DFT results

* TmCuO3 in Pnma: r2SCAN+U+rVV10 V/N 10.3 A^3/atom